Calculated properties

trigonal HfSTe in P-3m1, No. 164 / vdW-DF / unit cell volume (6 atoms): 174.0 Å³ / volume per atom: 29.01 Å³
trigonal Mg4As2S in P3m1, No. 156 / SevenNet-0 (machine-learned potential) / unit cell volume (Z = 1): 193.7 Å³
monoclinic GeZr2O6 in Cm, No. 8 / SevenNet-0+D3(BJ) (machine-learned potential) / volume of the unit cell (18 atoms): 228.3 Å³
rhombohedral thallium bismuth sulfide in R-3m, No. 166 / WC / cell volume (hexagonal axes, Z = 3): 312.6 Å³ / volume per atom: 26.05 Å³
monoclinic Hf2S3Se in Cm, No. 8 / PBE+D3(BJ) / unit cell volume: 267.3 Å³ / number of formula units Z: 2 / volume per atom: 22.27 Å³
orthorhombic ScUS3 in Cmcm, No. 63 / DFT-r2SCAN / unit cell volume (20 atoms): 423.8 Å³
monoclinic lanthanum niobate in C2/m, No. 12 / DFT-PBEsol / unit cell volume (24 atoms): 396.4 Å³
hexagonal DyFePd4 in P-6m2, No. 187 / DFT-PBEsol / cell volume (Z = 1): 101.8 Å³
trigonal NiAu2InSn in P3m1, No. 156 / PET-OMat-S (machine-learned potential) / volume of the unit cell: 102.3 Å³ / number of atoms in the cell: 5 / volume per atom: 20.46 Å³
tetragonal KAg2AsO4 in I-42m, No. 121 / HSEsol / volume of the unit cell: 239.7 Å³ / number of formula units Z: 2
orthorhombic Cd3ZnSeS3 in Pmm2, No. 25 / DFT-PBE / cell volume V: 202.6 Å³ / number of atoms in the cell: 8 / volume per atom: 25.33 Å³
PdAl in P213 / DFT-PBE / conventional cell volume: 118.0 Å³ / number of atoms in the cell: 8
hexagonal Zn3O2Se in P61, No. 169 / r2SCAN+rVV10 / volume of the unit cell: 523.8 Å³ / number of formula units Z: 6
tetragonal ZrPt8 in I4/mmm, No. 139 / DFT-PBEsol / unit-cell volume: 277.6 Å³ / number of atoms in the cell: 18
Y2Ag2Mg3 in C2/m / SG4 / volume of the conventional unit cell: 318.6 Å³ / number of atoms in the cell: 14
ZnBeSe2 in Pmc21 / DFT-r2SCAN / volume of the unit cell (Z = 8): 635.8 Å³
HfPtPdCu in I-4m2 / DFT-PBEsol / cell volume: 120.8 Å³ / number of atoms in the cell: 8 / volume per atom: 15.10 Å³
monoclinic TlHgBr3 in P21/m, No. 11 / r2SCAN+rVV10 / unit cell volume: 328.7 Å³ / number of formula units Z: 2 / volume per atom: 32.87 Å³
Ni2GaO2(BO3) in Pbam / r2SCAN+U / unit cell volume: 333.7 Å³ / number of atoms in the cell: 36
ZrCu2In in Fm-3m / DFT-r2SCAN / unit cell volume (Z = 4): 260.5 Å³
monoclinic HgZn3S4 in Cm, No. 8 / PET-OMat-S (machine-learned potential) / conventional cell volume: 348.5 Å³ / number of formula units Z: 2
cubic CSi7 in P-43m, No. 215 / MACE-MPA-0 (machine-learned potential) / unit cell volume (8 atoms): 138.6 Å³
hexagonal Zr3Nb3Ge2Si in P-62m, No. 189 / DFT (LDA) / volume of the conventional unit cell (9 atoms): 160.1 Å³ / volume per atom: 17.79 Å³
orthorhombic Ir2Ga2B in Immm, No. 71 / DFT-r2SCAN / unit-cell volume: 138.5 Å³ / number of formula units Z: 2 / volume per atom: 13.85 Å³
orthorhombic HfZrTiIn in Pmmm, No. 47 / DFT-PBEsol / unit cell volume (4 atoms): 79.49 Å³
monoclinic HfNbAl6 in C2/m, No. 12 / DFT-PBE / cell volume V: 266.6 Å³ / number of formula units Z: 2
ZrSnO4 in C2/c / SevenNet-0 (machine-learned potential) / unit cell volume: 287.2 Å³ / number of formula units Z: 4 / volume per atom: 11.96 Å³
rhombohedral PbBi2O4 in R-3m, No. 166 / optB86b-vdW / volume of the unit cell (hexagonal axes): 412.9 Å³ / number of atoms in the cell: 21
cubic Co3Ni in Pm-3m, No. 221 / DFT-r2SCAN / volume of the unit cell (4 atoms): 42.80 Å³
tetragonal tantalum arsenide in I41md, No. 109 / PET-OMat-S (machine-learned potential) / cell volume (Z = 4): 141.1 Å³
CrAuSe4 in P2/m / MACE-MPA-0 (machine-learned potential) / unit cell volume (6 atoms): 141.6 Å³
CdH2 in Fm-3m / SCAN / cell volume: 128.7 Å³ / number of formula units Z: 4